Simulation summary

monoclinic BiSb$_{3}$Te$_{6}$ (#8) by HSE06 with spin–orbit coupling -> intrinsic Seebeck coefficient along the direction of highest electrical conductivity at 300 K -12 μV/K, intrinsic Seebeck coefficient along the direction of highest electrical conductivity at 600 K 7 μV/K, intrinsic Seebeck coefficient along the direction of highest electrical conductivity at 900 K 6 μV/K, Seebeck coefficient S of the undoped material at 300 K along the axis of second-highest conductivity 9 μV/K, Seebeck coefficient S of the undoped material at 600 K along the axis of second-highest conductivity 15 μV/K, Seebeck coefficient S of the undoped material at 900 K along the axis of second-highest conductivity 7 μV/K
trigonal Ag$_{2}$(PF$_{6}$)F$_{2}$ (#164) by HSE06 -> maximum absolute local magnetic moment on Ag (atomic-sphere integration) 0.30 μB, maximum absolute local magnetic moment on F (atomic-sphere integration) 0.12 μB